First-principles data

Calculations on Sr6Bi2AsP in P21/c with r2SCAN+rVV10 yield a CBM effective mass of 0.16 m_0.

Calculations on Li6ZnI8 in Fm-3m with r2SCAN+rVV10 yield a CBM effective mass of 0.40 m_0.

With r²SCAN, we obtain for AgPtF$_{6}$ in C2/m a CBM effective mass of 6.50 m_0.

Calculations on KCd(OCN)$_{3}$ in Pnma with r²SCAN yield a CBM effective mass of 0.79 m_0.

With r2SCAN+rVV10, we obtain for In$_{2}$AlCrTe$_{6}$ in C2/c a CBM effective mass of 1.60 m_0.

With r2SCAN+rVV10, we obtain for Rb$_{2}$BeGeBr$_{6}$ in R3 a CBM effective mass of 0.49 m_0.

With r2SCAN+rVV10, we obtain for C$_{12}$H$_{24}$CuN$_{10}$O$_{8}$ in P-1 a CBM effective mass of 38.00 m_0.

Calculations on BaAgI$_{3}$ in C2/m with r2SCAN+D4 yield a CBM effective mass of 0.39 m_0.

With r2SCAN+rVV10, we obtain for orthorhombic Mo2VReS8 in Imm2 a CBM effective mass of 0.73 m_0.

Calculations on CaRu$_{2}$O$_{6}$ in Pnma with r²SCAN yield a CBM effective mass of 1.20 m_0.

With r2SCAN+rVV10, we obtain for Cs$_{4}$CeY$_{3}$S$_{8}$ in R-3m a CBM effective mass of 0.56 m_0.

With r²SCAN, we obtain for CsMgRhCl$_{6}$ in P312 (remark: doubtful) a CBM effective mass of 5.03 m_0.